Sr3WO6 (P21/c) by r2SCAN meta-GGA -> atomic volume 14.8 Å³/atom
Cd4SeS3 (R3m) by r2SCAN + SOC -> VB spin splitting 0.00 meV, spin splitting of the conduction band 0.00 meV
NiTaGe (P4/nmm) by r2SCAN meta-GGA -> density of states at the Fermi level 0.46 per eV per atom
YGdO2Te (I4mm) by r2SCAN meta-GGA -> EFG Vzz (O) 0.75 ×10²¹ V/m², oxygen electric field gradient (EFG) asymmetry parameter 0.33, magnitude of e²qQ/h at the O site 0.463 MHz, highest NQR transition frequency for O 0.136 MHz, EFG Vzz (Te) -2.23 ×10²¹ V/m², tellurium electric field gradient (EFG) asymmetry parameter 0.00
AlCd2NaF8 (Cmmm) by r2SCAN meta-GGA -> E_hull 42 meV per atom, cohesive energy per atom 4.17 eV per atom, density 4.42 g/cm^3
Hg2ZnSSe2 (P3m1), at a pressure of 3 GPa by GGA-PBEsol -> density of states within about 0.2 eV of the Fermi energy 0.410 states/eV per atom
ReHo2B6 (010) surface (Pbam), B-terminated, with HoB beneath and, on the other side, B-terminated, with B beneath by r2SCAN meta-GGA -> surface energy γ̄ (mean of top and bottom surfaces) 2.66 J m-2, average tensile surface stress (τ11 + τ22)/2 0.9 N/m
Ag2KPS4 (I-42m), holes by r2SCAN + SOC -> thermoelectric power (TEP) at 600 K with doping of 1e+18 per cubic centimetre 545 μV K⁻¹, thermoelectric power (TEP) at 600 K with doping of 1e+19 per cubic centimetre 350 μV K⁻¹, thermoelectric power (TEP) at 600 K with doping of 1e+20 per cubic centimetre 187 μV K⁻¹, thermoelectric power (TEP) at 600 K with doping of 1e+21 per cubic centimetre 97 μV K⁻¹